Computed values

triclinic RbInSi2S6 (P1)
functional: r2SCAN+rVV10
unit cell volume (10 atoms): 242.3 Å³
volume per atom: 24.23 Å³